| crystal | space group | theory | result |
|---|---|---|---|
| tetragonal W2TiC3 | I4/mmm | PET-OMAD-S (machine-learned potential) | cell volume V (Z = 2) 121.5 Å³ |
| monoclinic Na3ZnF6 | C2/m | PET-MAD-S 1.6 (machine-learned potential) | unit cell volume (Z = 2) 249.7 Å³ |